DFT results

scandium orthoniobate (ScNbO4) (C2/c) | r2SCAN meta-GGA | convex hull distance ΔE_hull: 29 meV/atom | cohesion energy: 6.97 eV atom⁻¹ | ρ: 5.09 g/cm³
Li4Co3MnO8 (P-1) | r²SCAN+U | convex hull distance ΔE_hull: 35 meV/atom | ρ: 4.88 g/cm³
BaSrCoO4 (P2_1/m) | r²SCAN+U | convex hull distance ΔE_hull: 50 meV/atom | ρ: 4.93 g/cm³
scandium zirconate (Sc4Zr3O12) (P1) | r2SCAN meta-GGA | convex hull distance ΔE_hull: 20 meV/atom | cohesion energy: 7.32 eV atom⁻¹ | ρ: 4.81 g/cm³
Lu3Ni5O12 (Ia-3d) | r²SCAN+U | convex hull distance ΔE_hull: 116 meV/atom | ρ: 7.63 g/cm³
BaPb2(CO3)2F2 (R-3m) | r²SCAN+rVV10 | convex hull distance ΔE_hull: 0.0 meV/atom | cohesion energy: 5.47 eV atom⁻¹ | ρ: 6.65 g/cm³ | formation enthalpy with spin-orbit coupling: -2.129 eV atom⁻¹
needle-like strontium hafnium selenide | r²SCAN+rVV10 | convex hull distance ΔE_hull: 2 meV/atom | cohesion energy: 5.23 eV atom⁻¹ | ρ: 6.56 g/cm³ | formation enthalpy with spin-orbit coupling: -1.878 eV atom⁻¹
C12H14Cl2N2Pd (P-1) | r²SCAN+rVV10 | convex hull distance ΔE_hull: 187 meV/atom | cohesion energy: 4.72 eV atom⁻¹ | ρ: 1.93 g/cm³
K2CdZr3S8 (R3m) | r²SCAN+rVV10 | convex hull distance ΔE_hull: 18 meV/atom | cohesion energy: 4.88 eV atom⁻¹ | ρ: 3.13 g/cm³
K2NpO2Cl4 (C2/m) | r²SCAN+rVV10 | convex hull distance ΔE_hull: 0.0 meV/atom | cohesion energy: 4.39 eV atom⁻¹ | ρ: 3.79 g/cm³ | formation enthalpy with spin-orbit coupling: -2.434 eV atom⁻¹
CsKNi2Cl8 (R-3) | r²SCAN+U+rVV10 | convex hull distance ΔE_hull: 178 meV/atom | ρ: 2.71 g/cm³
Cs2RbSbBr6 (P2_1/c) | r²SCAN+rVV10 | convex hull distance ΔE_hull: 33 meV/atom | cohesion energy: 2.92 eV atom⁻¹ | ρ: 3.93 g/cm³ | formation enthalpy with spin-orbit coupling: -1.509 eV atom⁻¹